According to r2SCAN+U+rVV10, CrO8Re2 (space group C2/m) has a max. atomic-sphere spin moment ms of 2.84 μB. At the RPBE level, CNb3Si(130) surface (space group Cmcm) shows an E_ads(H) from RPBE of -0.94 eV.